{"formula": "TiCoNi2", "sg": "#123", "case": "+2% (001) biaxial strain, out-of-plane dimension fixed", "xc": "PBEsol+DMFT", "electronic specific-heat coefficient γ [mJ/(mol K²)]": 21.376}
{"formula": "W3CrB4", "sg": "#44", "xc": "PBEsol+DMFT", "electronic specific-heat coefficient γ [mJ/(mol K²)]": 10.744}
{"formula": "VPt3", "sg": "Pm-3m", "xc": "PBEsol+DMFT", "electronic specific-heat coefficient γ [mJ/(mol K²)]": 43.76}
{"formula": "Ti4N3O", "sg": "#65", "case": "with the lattice vectors of Zr4N3O", "xc": "PBEsol+DMFT", "electronic specific-heat coefficient γ [mJ/(mol K²)]": 13.224}
{"formula": "Ir5NiSe8", "sg": "#216", "xc": "PBEsol+DMFT", "electronic specific-heat coefficient γ [mJ/(mol K²)]": 22.81}
{"formula": "AuPd2", "sg": "#71", "xc": "PBEsol+DMFT", "electronic specific-heat coefficient γ [mJ/(mol K²)]": 10.314}
{"formula": "ZrTiVSe6", "sg": "#8", "xc": "PBEsol+DMFT", "electronic specific-heat coefficient γ [mJ/(mol K²)]": 28.764}
{"formula": "WMoPAs3", "sg": "#8", "xc": "PBEsol+DMFT", "electronic specific-heat coefficient γ [mJ/(mol K²)]": 4.374}
{"formula": "CoNi4", "sg": "#139", "case": "with the lattice vectors of RhNi4", "xc": "PBEsol+DMFT", "electronic specific-heat coefficient γ [mJ/(mol K²)]": 135.75}
{"formula": "L12 VPd3", "case": "-1% isotropic strain within the (001) plane", "xc": "PBEsol+DMFT", "electronic specific-heat coefficient γ [mJ/(mol K²)]": 72.40}
{"formula": "ScNbSn", "sg": "#129", "case": "with the lattice vectors of ScNbGe", "xc": "PBEsol+DMFT", "electronic specific-heat coefficient γ [mJ/(mol K²)]": 8.565}
{"formula": "TiPtGe", "sg": "P4/nmm", "xc": "PBEsol+DMFT", "electronic specific-heat coefficient γ [mJ/(mol K²)]": 1.689}
{"formula": "BaVO3", "sg": "P-3m1", "xc": "PBEsol+DMFT", "electronic specific-heat coefficient γ [mJ/(mol K²)]": 8.525}
{"formula": "Ta2MoWPt2Al10", "sg": "#42", "case": "5 GPa", "xc": "PBEsol+DMFT", "electronic specific-heat coefficient γ [mJ/(mol K²)]": 14.86}
{"formula": "TaCo3(100)", "sg": "#139", "case": "7.2 Å thick layer", "xc": "PBEsol+DMFT", "electronic specific-heat coefficient γ [mJ/(mol K²)]": 39.500}
{"formula": "Ta7Co", "sg": "#200", "xc": "PBEsol+DMFT", "electronic specific-heat coefficient γ [mJ/(mol K²)]": 23.696}
{"formula": "LaCo3Pd2", "sg": "#65", "case": "ε = -3% along [010], all other strain components zero", "xc": "PBEsol+DMFT", "electronic specific-heat coefficient γ [mJ/(mol K²)]": 129.42}
{"formula": "dichromium nitride (Cr2N)", "sg": "#194", "xc": "PBEsol+DMFT", "electronic specific-heat coefficient γ [mJ/(mol K²)]": 12.195}
{"formula": "HfW2VC4", "sg": "P4/mmm", "case": "on the lattice of HfTa2VC4", "xc": "PBEsol+DMFT", "electronic specific-heat coefficient γ [mJ/(mol K²)]": 11.232}
{"formula": "FeCo5", "sg": "#189", "xc": "PBEsol+DMFT", "electronic specific-heat coefficient γ [mJ/(mol K²)]": 72.06}
{"formula": "Al4Ru2CoCu", "sg": "#38", "xc": "PBEsol+DMFT", "electronic specific-heat coefficient γ [mJ/(mol K²)]": 8.824}
{"formula": "Ti2Co4AlCu", "sg": "#123", "case": "10 GPa", "xc": "PBEsol+DMFT", "electronic specific-heat coefficient γ [mJ/(mol K²)]": 4.984}
{"formula": "AgCrRh2", "sg": "P4/mmm", "xc": "PBEsol+DMFT", "electronic specific-heat coefficient γ [mJ/(mol K²)]": 15.024}
{"formula": "Pd6AgAu3In2", "sg": "#8", "xc": "PBEsol+DMFT", "electronic specific-heat coefficient γ [mJ/(mol K²)]": 6.97}
{"formula": "Ca2CoPt3", "sg": "#12", "xc": "PBEsol+DMFT", "electronic specific-heat coefficient γ [mJ/(mol K²)]": 11.190}
{"formula": "CaTaNbRu3", "sg": "I4/mmm", "xc": "PBEsol+DMFT", "electronic specific-heat coefficient γ [mJ/(mol K²)]": 4.974}
{"formula": "Cr7Ga", "sg": "I4/mmm", "xc": "PBEsol+DMFT", "electronic specific-heat coefficient γ [mJ/(mol K²)]": 15.472}
{"formula": "LaTi3", "sg": "#65", "xc": "PBEsol+DMFT", "electronic specific-heat coefficient γ [mJ/(mol K²)]": 17.144}
{"formula": "Sc3CoPt2", "sg": "#123", "xc": "PBEsol+DMFT", "electronic specific-heat coefficient γ [mJ/(mol K²)]": 14.964}
{"formula": "Ir3Co(100)", "sg": "#139", "case": "5.6 Å thick layer", "xc": "PBEsol+DMFT", "electronic specific-heat coefficient γ [mJ/(mol K²)]": 29.012}
{"formula": "CoSn4", "sg": "#125", "case": "+0.5% isotropic strain within the (001) plane", "xc": "PBEsol+DMFT", "electronic specific-heat coefficient γ [mJ/(mol K²)]": 5.645}
{"formula": "Nb2Os", "sg": "#164", "xc": "PBEsol+DMFT", "electronic specific-heat coefficient γ [mJ/(mol K²)]": 4.167}